First-principles data

cubic NbRhGe (F4̄3m) by SevenNet-l3i5+D3(BJ) (machine-learned potential) -> frequency of the lowest Γ-point optical mode (negative values denote imaginary frequencies) 174.3 cm⁻¹
tetragonal LiBaAs (P4/nmm) by SevenNet-l3i5 (machine-learned potential) -> frequency of the lowest Γ-point optical mode (negative values denote imaginary frequencies) 53.57 cm⁻¹
cubic Ba₂ZrSnO₆ (Fm3̄m) by PBEsol (remark: doubtful: two programs disagree under PBEsol) -> frequency of the lowest Γ-point optical mode (negative values denote imaginary frequencies) 34.88 cm⁻¹
cubic BaSrAuAs (F4̄3m) by r2SCAN -> frequency of the lowest Γ-point optical mode (negative values denote imaginary frequencies) 60.22 cm⁻¹, isotropic average of the lattice thermal conductivity tensor at 300 K 0.931 W/m·K, average lattice thermal conductivity of the isotopically pure crystal at 300 K 0.931 W/m·K
tetragonal SeO₂ (P4₂/mbc), +2.25% [110]/[001] shear strain by HSE06+D3(BJ) -> frequency of the lowest Γ-point optical mode (negative values denote imaginary frequencies) 46.02 cm⁻¹
rhombohedral double perovskite Ba₂BiSbO₆ by PBEsol+U+D3(BJ) -> frequency of the lowest Γ-point optical mode (negative values denote imaginary frequencies) 23.07 cm⁻¹
rhombohedral BiRhF₆ (R3̄) by SevenNet-0 (machine-learned potential) -> frequency of the lowest Γ-point optical mode (negative values denote imaginary frequencies) 99.52 cm⁻¹
Heusler FeCo₂In by r2SCAN -> frequency of the lowest Γ-point optical mode (negative values denote imaginary frequencies) 184.9 cm⁻¹